Simulation summary

trigonal LiSrInF$_{6}$ (P312, trigonal) / r2SCAN meta-GGA / electrons per atom (filled shells, In 5s): 0.4 / band centre from the valence band top (filled shells, In 5s): -3.50 eV / electrons per atom (filled shells, In 5p): 0.5 / band centre from the valence band top (filled shells, In 5p): -2.00 eV / electrons per atom (filled shells, F 2p): 5.7 / band centre from the valence band top (filled shells, F 2p): -0.90 eV
Tm3Pd4Ge4 (Immm) / r2SCAN meta-GGA / electrons per atom (filled shells, Tm 5d): 2.1 / band centre from the Fermi level (filled shells, Tm 5d): -2.83 eV / electrons per atom (filled shells, Pd 4d): 9.2 / band centre from the Fermi level (filled shells, Pd 4d): -3.65 eV / electrons per atom (filled shells, Ge 4s): 1.3 / band centre from the Fermi level (filled shells, Ge 4s): -9.12 eV
orthorhombic SrMgRh (Pnma, orthorhombic) / r2SCAN meta-GGA / electrons per atom (filled shells, Rh 4d): 9.1 / band centre from the Fermi level (filled shells, Rh 4d): -1.48 eV
monoclinic CuSc$_{2}$B$_{4}$O$_{10}$ (P2$_{1}$/c, monoclinic) / r2SCAN+U / electrons per atom (filled shells, Cu 3d): 9.2 / band centre from the valence band top (filled shells, Cu 3d): -3.27 eV / electrons per atom (filled shells, Sc 3d): 1.1 / band centre from the valence band top (filled shells, Sc 3d): -3.18 eV / electrons per atom (filled shells, B 2p): 1.0 / band centre from the valence band top (filled shells, B 2p): -5.87 eV
monoclinic C$_{4}$H$_{10}$N$_{12}$O$_{2}$ (Cc, monoclinic) / r2SCAN+rVV10 / electrons per atom (filled shells, C 2p): 2.1 / band centre from the valence band top (filled shells, C 2p): -6.09 eV / electrons per atom (filled shells, H 1s): 0.5 / band centre from the valence band top (filled shells, H 1s): -7.52 eV / electrons per atom (filled shells, O 2p): 4.2 / band centre from the valence band top (filled shells, O 2p): -4.25 eV
monoclinic C$_{7}$H$_{6}$BNO$_{2}$ (P2$_{1}$/c, monoclinic) / r2SCAN+rVV10 / electrons per atom (filled shells, O 2p): 4.9 / band centre from the valence band top (filled shells, O 2p): -3.90 eV / electrons per atom (filled shells, N 2p): 3.6 / band centre from the valence band top (filled shells, N 2p): -3.33 eV
triclinic C$_{16}$H$_{12}$Br$_{2}$CuN$_{4}$ (P$\bar{1}$, triclinic) / r2SCAN+rVV10 / electrons per atom (filled shells, H 1s): 0.7 / band centre from the valence band top (filled shells, H 1s): -6.14 eV / electrons per atom (filled shells, Br 4p): 5.7 / band centre from the valence band top (filled shells, Br 4p): -1.03 eV
La2MgIn (Fm-3m) / r2SCAN meta-GGA / electrons per atom (filled shells, La 5d): 2.4 / band centre from the Fermi level (filled shells, La 5d): -1.35 eV / electrons per atom (filled shells, La 4f): 0.1 / band centre from the Fermi level (filled shells, La 4f): -0.82 eV / electrons per atom (filled shells, In 5s): 1.2 / band centre from the Fermi level (filled shells, In 5s): -5.30 eV